Computed values

Compound & Space group & Functional & Result \\
\hline
Y$_{4}$N$_{2}$Te$_{2}$S & C2/m, #12 & r2SCAN shifted to the HSE06 gap & long-wavelength index of refraction 2.61; electronic dielectric constant 6.83; refractive index at 589 nm 2.91; optical anisotropy Δn in the long-wavelength limit 0.133; refractive-index anisotropy at 589 nm 0.287; direct absorption onset at α = 1 μm⁻¹ 1.80 eV \\
Na$_{2}$LiScCl$_{6}$ & R3, #146 & r2SCAN shifted to the HSE06 gap & long-wavelength index of refraction 1.70; electronic dielectric constant 2.88; refractive index at 589 nm 1.72; optical anisotropy Δn in the long-wavelength limit 0.000; refractive-index anisotropy at 589 nm 0.000; Abbe value 35 \\
tetradymite-type Bi$_{2}$TeSe$_{2}$ & - & r2SCAN+rVV10 shifted to the HSE06 gap & long-wavelength index of refraction 4.43; electronic dielectric constant 19.6; refractive index at 589 nm 6.03; optical anisotropy Δn in the long-wavelength limit 0.209; refractive-index anisotropy at 589 nm 0.695; direct absorption onset at α = 1 μm⁻¹ 1.36 eV \\
C$_{12}$H$_{13}$N$_{3}$S & P$\bar{1}$, #2 & r2SCAN+rVV10 shifted to the HSE06 gap & long-wavelength index of refraction 1.84; electronic dielectric constant 3.39; refractive index at 589 nm 1.91; optical anisotropy Δn in the long-wavelength limit 0.470; refractive-index anisotropy at 589 nm 0.561; Abbe value 16 \\
SnN$_{2}$ & Pa$\bar{3}$, #205 & r2SCAN shifted to the HSE06 gap & long-wavelength index of refraction 2.56; electronic dielectric constant 6.56; refractive index at 589 nm 2.71; direct absorption onset at α = 1 μm⁻¹ 2.64 eV; theoretical onset–gap separation (E$_{onset}$ − E$_{gap}$) 0.29 eV; direct absorption onset at α = 10 μm⁻¹ 3.19 eV \\
CrV(P2O7)2 & P1 & r2SCAN+U shifted to the HSE06 gap & long-wavelength index of refraction 1.99; electronic dielectric constant 3.95; refractive index at 589 nm 2.42; optical anisotropy Δn in the long-wavelength limit 0.197; refractive-index anisotropy at 589 nm 0.374; direct absorption onset at α = 1 μm⁻¹ 1.75 eV \\
HgCrSbCl$_{6}$ & P312, #149 & r2SCAN+U+rVV10 shifted to the HSE06 gap & long-wavelength index of refraction 2.01; electronic dielectric constant 4.04; refractive index at 589 nm 2.35; optical anisotropy Δn in the long-wavelength limit 0.008; refractive-index anisotropy at 589 nm 0.235; direct absorption onset at α = 1 μm⁻¹ 2.16 eV \\
Cs$_{3}$PdF$_{5}$ & P4/mbm, #127 & r2SCAN shifted to the HSE06 gap & long-wavelength index of refraction 1.56; electronic dielectric constant 2.44; refractive index at 589 nm 1.58; optical anisotropy Δn in the long-wavelength limit 0.013; refractive-index anisotropy at 589 nm 0.014; Abbe value 60 \\
MnSnRuO$_{6}$ & P4$_{2}$nm, #102 & r2SCAN+U shifted to the HSE06 gap & long-wavelength index of refraction 2.75; electronic dielectric constant 7.58; refractive index at 589 nm 3.64; optical anisotropy Δn in the long-wavelength limit 0.296; refractive-index anisotropy at 589 nm 0.541; direct absorption onset at α = 1 μm⁻¹ 1.54 eV \\
InMoSbO6 & P42nm & r2SCAN shifted to the HSE06 gap & long-wavelength index of refraction 2.20; electronic dielectric constant 4.83; refractive index at 589 nm 2.72; optical anisotropy Δn in the long-wavelength limit 0.162; refractive-index anisotropy at 589 nm 0.624; direct absorption onset at α = 1 μm⁻¹ 2.03 eV \\
Li$_{2}$PbCl$_{4}$ & I$\bar{4}$2d, #122 & r2SCAN shifted to the HSE06 gap + SOC & long-wavelength index of refraction 1.90; electronic dielectric constant 3.60; refractive index at 589 nm 1.96; optical anisotropy Δn in the long-wavelength limit 0.056; refractive-index anisotropy at 589 nm 0.066; Abbe value 21 \\
Ag$_{2}$PuBr$_{8}$ & C2/m, #12 & r2SCAN+rVV10 shifted to the HSE06 gap & long-wavelength index of refraction 2.14; electronic dielectric constant 4.58; refractive index at 589 nm 2.14; optical anisotropy Δn in the long-wavelength limit 0.432; refractive-index anisotropy at 589 nm 1.023; direct absorption onset at α = 1 μm⁻¹ 1.83 eV \\
BaAg$_{2}$SiSe$_{3}$S & Cm, #8 & r2SCAN+rVV10 shifted to the HSE06 gap & long-wavelength index of refraction 2.51; electronic dielectric constant 6.29; refractive index at 589 nm 2.69; optical anisotropy Δn in the long-wavelength limit 0.195; refractive-index anisotropy at 589 nm 0.240; direct absorption onset at α = 1 μm⁻¹ 2.67 eV \\
Cs$_{2}$TaSI$_{5}$ & I4mm, #107 & r2SCAN+rVV10 shifted to the HSE06 gap & long-wavelength index of refraction 2.19; electronic dielectric constant 4.81; refractive index at 589 nm 2.48; optical anisotropy Δn in the long-wavelength limit 0.056; refractive-index anisotropy at 589 nm 0.254; direct absorption onset at α = 1 μm⁻¹ 2.16 eV \\
NiRhIO$_{6}$ & P$\bar{3}$1c, #163 & r2SCAN shifted to the HSE06 gap & long-wavelength index of refraction 2.35; electronic dielectric constant 5.51; refractive index at 589 nm 2.47; optical anisotropy Δn in the long-wavelength limit 0.266; refractive-index anisotropy at 589 nm 0.324; Abbe value 12 \\
RaEuBr4 & C2/c & r2SCAN+rVV10 shifted to the HSE06 gap & long-wavelength index of refraction 1.81; electronic dielectric constant 3.26; refractive index at 589 nm 1.87; optical anisotropy Δn in the long-wavelength limit 0.076; refractive-index anisotropy at 589 nm 0.174; Abbe value 7.0 \\
Na$_{2}$BeSnF$_{6}$ & P1, #1 & r2SCAN shifted to the HSE06 gap & long-wavelength index of refraction 1.51; electronic dielectric constant 2.29; refractive index at 589 nm 1.54; optical anisotropy Δn in the long-wavelength limit 0.028; refractive-index anisotropy at 589 nm 0.032; Abbe value 35 \\
NaLiBaGeS4 & I-4 & r2SCAN shifted to the HSE06 gap & long-wavelength index of refraction 2.10; electronic dielectric constant 4.43; refractive index at 589 nm 2.18; optical anisotropy Δn in the long-wavelength limit 0.007; refractive-index anisotropy at 589 nm 0.008; Abbe value 20 \\
GaAl$_{2}$(PO$_{4}$)$_{3}$ & C2, #5 & r2SCAN shifted to the HSE06 gap & long-wavelength index of refraction 1.54; electronic dielectric constant 2.37; refractive index at 589 nm 1.55; optical anisotropy Δn in the long-wavelength limit 0.007; refractive-index anisotropy at 589 nm 0.007; Abbe value 86 \\
Fr$_{2}$NaGa$_{3}$F$_{12}$ & R$\bar{3}$m, #166 & r2SCAN shifted to the HSE06 gap & long-wavelength index of refraction 1.47; electronic dielectric constant 2.17; refractive index at 589 nm 1.48; optical anisotropy Δn in the long-wavelength limit 0.008; refractive-index anisotropy at 589 nm 0.008; Abbe value 94 \\
Mg$_{4}$TiN$_{4}$ & P$\bar{1}$, #2 & r2SCAN shifted to the HSE06 gap & long-wavelength index of refraction 2.30; electronic dielectric constant 5.30; refractive index at 589 nm 2.41; optical anisotropy Δn in the long-wavelength limit 0.091; refractive-index anisotropy at 589 nm 0.098; Abbe value 15 \\
CaLa$_{2}$RuO$_{6}$ & P2$_{1}$/c, #14 & r2SCAN shifted to the HSE06 gap & long-wavelength index of refraction 2.26; electronic dielectric constant 5.09; refractive index at 589 nm 3.19; optical anisotropy Δn in the long-wavelength limit 0.116; refractive-index anisotropy at 589 nm 0.639; direct absorption onset at α = 1 μm⁻¹ 1.99 eV \\
FrMn(HSO$_{4}$)(SO$_{4}$)·2H$_{2}$O & P1, #1 & r2SCAN+U shifted to the HSE06 gap & long-wavelength index of refraction 1.56; electronic dielectric constant 2.43; refractive index at 589 nm 1.57; optical anisotropy Δn in the long-wavelength limit 0.026; refractive-index anisotropy at 589 nm 0.026; Abbe value 76 \\
NiGa$_{2}$MoO$_{6}$ & C2/c, #15 & r2SCAN+U shifted to the HSE06 gap & long-wavelength index of refraction 2.09; electronic dielectric constant 4.38; refractive index at 589 nm 2.20; optical anisotropy Δn in the long-wavelength limit 0.173; refractive-index anisotropy at 589 nm 0.263; direct absorption onset at α = 1 μm⁻¹ 2.24 eV \\
TlYCrCl6 & C2 & r2SCAN+U+rVV10 shifted to the HSE06 gap & long-wavelength index of refraction 1.76; electronic dielectric constant 3.08; refractive index at 589 nm 1.79; optical anisotropy Δn in the long-wavelength limit 0.027; refractive-index anisotropy at 589 nm 0.029; Abbe value 35 \\
InGa2Te3 & C2/m & r2SCAN+rVV10 shifted to the HSE06 gap & long-wavelength index of refraction 3.02; electronic dielectric constant 9.11; refractive index at 589 nm 3.51; optical anisotropy Δn in the long-wavelength limit 0.032; refractive-index anisotropy at 589 nm 0.159; direct absorption onset at α = 1 μm⁻¹ 1.75 eV \\
KNaFeO$_{3}$ & C2/c, #15 & r2SCAN+U shifted to the HSE06 gap & long-wavelength index of refraction 2.01; electronic dielectric constant 4.04; refractive index at 589 nm 2.18; optical anisotropy Δn in the long-wavelength limit 0.407; refractive-index anisotropy at 589 nm 0.551; direct absorption onset at α = 1 μm⁻¹ 2.48 eV \\
Ba$_{2}$Eu(AsO$_{4}$)$_{2}$ & R$\bar{3}$m, #166 & r2SCAN shifted to the HSE06 gap & long-wavelength index of refraction 1.77; electronic dielectric constant 3.15; refractive index at 589 nm 1.80; optical anisotropy Δn in the long-wavelength limit 0.012; refractive-index anisotropy at 589 nm 0.012; direct absorption onset at α = 1 μm⁻¹ 3.64 eV \\
SrMg$_{2}$O$_{3}$ & Immm, #71 & r2SCAN shifted to the HSE06 gap & long-wavelength index of refraction 1.76; electronic dielectric constant 3.11; refractive index at 589 nm 1.79; optical anisotropy Δn in the long-wavelength limit 0.044; refractive-index anisotropy at 589 nm 0.048; Abbe value 45 \\
MnOsSb$_{2}$O$_{6}$ & P2$_{1}$/c, #14 & r2SCAN+U shifted to the HSE06 gap & long-wavelength index of refraction 2.62; electronic dielectric constant 6.85; refractive index at 589 nm 2.60; optical anisotropy Δn in the long-wavelength limit 0.151; refractive-index anisotropy at 589 nm 0.110; direct absorption onset at α = 1 μm⁻¹ 1.63 eV \\
Cs$_{2}$CdNp$_{3}$S$_{8}$ & Cm, #8 & r2SCAN+rVV10 shifted to the HSE06 gap & long-wavelength index of refraction 2.16; electronic dielectric constant 4.69; refractive index at 589 nm 2.33; optical anisotropy Δn in the long-wavelength limit 0.232; refractive-index anisotropy at 589 nm 0.365; direct absorption onset at α = 1 μm⁻¹ 2.38 eV \\
AuAlS$_{2}$ & Cc, #9 & r2SCAN shifted to the HSE06 gap & long-wavelength index of refraction 2.47; electronic dielectric constant 6.12; refractive index at 589 nm 2.63; optical anisotropy Δn in the long-wavelength limit 0.103; refractive-index anisotropy at 589 nm 0.102; direct absorption onset at α = 1 μm⁻¹ 3.00 eV \\